Calculated properties

1. sodium lithium bromide Na4LiBr5 (C2/m): r²SCAN+rVV10 volume of the conventional unit cell 491.0 Å³, number of formula units Z 2
2. indium gallium aluminum nitride In3Ga2AlN6 (Cm): SevenNet-l3i5+D3(BJ) (machine-learned potential) volume of the conventional unit cell (24 atoms) 320.2 Å³, volume per atom 13.34 Å³
3. La-Ir-Sn compound LaIr2Sn2 (P4/nmm): r2SCAN volume of the conventional unit cell 219.1 Å³, number of formula units Z 2
4. In5PAs3Sb (Imm2): HSE06 volume of the conventional unit cell 582.6 Å³, number of formula units Z 2
5. Ca3PCl3 perovskite: PET-OMat-S+D3(BJ) (machine-learned potential) volume of the conventional unit cell 179.1 Å³, number of formula units Z 1, volume per atom 25.59 Å³
6. rock-salt lutetium monoselenide (Fm-3m): r²SCAN+D4 volume of the conventional unit cell 173.5 Å³, number of formula units Z 4
7. ordered Al0.625In0.375P0.375As0.25Sb0.375 (Pm): PBEsol volume of the conventional unit cell (16 atoms) 415.1 Å³, volume per atom 25.95 Å³
8. ordered In0.5Al0.5Se0.25Te0.75 (P3m1): rVV10 volume of the conventional unit cell 262.3 Å³, number of atoms in the cell 8, volume per atom 32.78 Å³
9. hafnium titanium telluride Hf2TiTe6 (R-3): optB88-vdW volume of the conventional unit cell (hexagonal axes) 830.3 Å³, number of formula units Z 3
10. lead silicide Pb5Si3 (P-43m): SOGGA volume of the conventional unit cell (Z = 1) 254.5 Å³, volume per atom 31.81 Å³
11. lutetium monotelluride (P-6m2): LDA volume of the conventional unit cell 51.38 Å³, number of atoms in the cell 2
12. NbVRuC (P-6m2): PBEsol volume of the conventional unit cell 98.62 Å³, number of atoms in the cell 8, volume per atom 12.33 Å³
13. Ni-Au-Al compound Ni2Au3Al3 (P4mm): PBEsol volume of the conventional unit cell 115.1 Å³, number of formula units Z 1
14. zirconium titanium bromide ZrTiBr (P-3m1): rev-vdW-DF2 volume of the conventional unit cell 130.4 Å³, number of formula units Z 2, volume per atom 21.73 Å³
15. Zn2TiSe2S2 (Fmm2): HSE06 volume of the conventional unit cell 668.9 Å³, number of formula units Z 4
16. scandium copper silver selenide Sc2CuAgSe4 (Cm): HSE06 volume of the conventional unit cell (16 atoms) 361.3 Å³
17. RbCdClBr2 (P21/m): PBEsol volume of the conventional unit cell (10 atoms) 315.9 Å³
18. RbTlO2 (R-3m): PBE volume of the conventional unit cell (hexagonal axes) 210.6 Å³, number of atoms in the cell 12
19. Rb2GeO3 (Cmc21): r2SCAN volume of the conventional unit cell 482.9 Å³, number of formula units Z 4
20. lithium silver fluoride Li4AgF5 (I4/mmm): PET-MAD-S 1.6 (machine-learned potential) volume of the conventional unit cell (20 atoms) 212.1 Å³, volume per atom 10.60 Å³
21. silver bismuth telluride AgBi3Te4 (I4/mmm): HISS volume of the conventional unit cell 503.0 Å³, number of formula units Z 2
22. C3H5AuFN (P21/m): r²SCAN+D3(BJ) volume of the conventional unit cell (22 atoms) 227.0 Å³, volume per atom 10.32 Å³
23. HfTiCN (R3m): r2SCAN volume of the conventional unit cell (hexagonal axes, 12 atoms) 131.7 Å³
24. ordered In0.5Ga0.5AlO3 (R3): PBEsol volume of the conventional unit cell (hexagonal axes) 297.6 Å³, number of atoms in the cell 30, volume per atom 9.919 Å³
25. In5As3Sb2 (Imm2): BEEF-vdW volume of the conventional unit cell 659.5 Å³, number of formula units Z 2
26. tantalum selenide Ta2Se (P4/nmm): HSE06+D3(BJ) volume of the conventional unit cell 103.4 Å³, number of atoms in the cell 6
27. CuVCl2F (P2/m): PBEsol volume of the conventional unit cell 83.91 Å³, number of atoms in the cell 5
28. lanthanum tin telluride La6SnTe7 (P21): r²SCAN+rVV10 volume of the conventional unit cell 1807 Å³, number of formula units Z 4
29. Fe9Cu16Si7Se32 (C2): r2SCAN volume of the conventional unit cell 2694 Å³, number of formula units Z 2, volume per atom 21.05 Å³
30. silver zinc vanadium sulfide AgZnVS4 (I-4): r²SCAN+rVV10 volume of the conventional unit cell (14 atoms) 299.9 Å³
31. CuGePS (R3m): PET-OMAD-S (machine-learned potential) volume of the conventional unit cell (hexagonal axes) 221.3 Å³, number of atoms in the cell 12
32. barium lead titanium oxide BaPbTi2O6 (Pmm2): r2SCAN (remark: doubtful: it relaxed to a cell whose proportions differ from the given one's by over 8%) volume of the conventional unit cell (10 atoms) 129.1 Å³